First-principles data

KSi2P3 [C2/c] (structure relaxed at the r²SCAN level) was studied in HSE06 with spin-orbit coupling, where its calculated electronic band gap equals 1.68 eV.
The (112) surface of CaPd2P2 [I4/mmm] (ending in P over CaPd2) was studied in r2SCAN, where its outward displacement of the outermost P atoms relative to the slab centre equals 0.04 Å.
Within r2SCAN, YNi3P2 [C2/m] is found to have a color coordinate L* of 72, a redness (a*) of 1, a CIELAB yellow-blue coordinate b* of 3 and a CIELAB chroma C* of 3.
Sr2PtGa3 [Pmm2] was studied in r2SCAN, where its imaginary part of the interband dielectric function at 3 eV equals 6.2 and its imaginary part of the interband dielectric function at 5 eV equals 4.4.
Within HSE06, CaMg3GeN4 [I4_1/a] is found to have a calculated electronic band gap of 3.40 eV.
Within DSH, VPO5 [P4/nmm] (relaxed from P4/nmm) is found to have a calculated minimum direct band gap of 4.619 eV.
Mobile electrons in AlWO4 [C2/m] was studied in r2SCAN+U + SOC, where its Seebeck coefficient at 300 K and a carrier concentration of 1e+18 cm⁻³ equals -734 uV/K, its Seebeck coefficient at 300 K and a carrier concentration of 1e+19 cm⁻³ equals -536 uV/K, its Seebeck coefficient at 300 K and a carrier concentration of 1e+20 cm⁻³ equals -338 uV/K and its Seebeck coefficient at 300 K and a carrier concentration of 1e+21 cm⁻³ equals -144 uV/K.
In2B4As3Bi3 [P3m1] (with the lattice vectors of In2B4As3Sb3) was studied in r2SCAN, where its softest optical mode frequency at q = 0 (negative if unstable) equals 24.15 cm⁻¹.
PbFCl-type LaSF was studied in r2SCAN, where its root-mean-square displacement of La along one axis at 298 K equals 0.075 Å, its root-mean-square displacement of S along one axis at 298 K equals 0.084 Å and its root-mean-square displacement of F along one axis at 298 K equals 0.096 Å.
Within HSE06, K3TaTe3S [R3m] is found to have a calculated lowest direct bandgap of 1.98 eV, a calculated SOC-corrected band gap of 1.88 eV and a calculated spin-orbit-corrected direct band-gap energy of 1.88 eV.
AgInZrTe3 [P2_1/m] was studied in r2SCAN+rVV10, where its dE_g/dP equals -57.9 meV/GPa, its calculated bandgap volume deformation potential αV equals 1.84 eV, its calculated slope of the minimum direct gap vs. ln(V/V0) equals 1.52 eV and its K equals 31.7 GPa.
Within r2SCAN+U, NiInO3 [R3c] is found to have a logarithmic derivative of the magnetic moment with respect to volume of 1.49 and a K of 158 GPa.